Computed values

formula  symmetry  functional  result
Ca₃Y intermetallic  P4/mmm, tetragonal  r²SCAN  unit cell volume (4 atoms) 161.6 Å³
ZrO₂ (zirconium oxide)  Pca2₁, orthorhombic  PET-OMAD-S (machine-learned potential)  unit cell volume (Z = 4) 134.5 Å³
CrCo5Ga4  P4/mmm  r²SCAN  unit cell volume (Z = 1) 116.0 Å³
TiRu₃O₈ (titanium ruthenium oxide)  C2/m, monoclinic  r²SCAN  unit cell volume 251.8 Å³; number of formula units Z 2; volume per atom 10.49 Å³
Fe₃PtB₄ (iron platinum boride)  Imm2, orthorhombic  GGA-PBEsol  unit cell volume (16 atoms) 136.0 Å³
HgZnSeTe  R3m  Stillinger-Weber (force field)  unit cell volume (hexagonal axes) 338.5 Å³; number of atoms in the cell 12
antimonselite (Sb₂Se₃)  -  PET-MAD-S 1.6+D3(BJ) (machine-learned potential)  unit cell volume 557.5 Å³; number of atoms in the cell 20
CdZn₃Se₃Te  Cm, monoclinic  Stillinger-Weber (force field)  unit cell volume 405.5 Å³; number of formula units Z 2; volume per atom 25.34 Å³
Mn2Ir5Rh5  Pmmm  MACE-MPA-0 (machine-learned potential)  unit cell volume 169.1 Å³; number of formula units Z 1; volume per atom 14.09 Å³
SiO2  Fddd  PET-OMAD-S (machine-learned potential)  unit cell volume (48 atoms) 665.3 Å³
Zr₅ScFe₄Cu₂ intermetallic  I4/mmm, tetragonal  r²SCAN  unit cell volume (24 atoms) 387.5 Å³
hexagonal HfB₂  -  GGA-PBE  unit cell volume 29.91 Å³; number of formula units Z 1